Calculated properties

| formula | symmetry | case | theory | Seebeck coefficient without doping at 600 K [μV/K] |
|---|---|---|---|---|
| Sr2GeI2 | C2/m, monoclinic | temperature: 600, bands: hse06 | Boltzmann transport at a constant relaxation time (r2SCAN's bands fitted to HSE06's, with spin-orbit coupling) | -262 |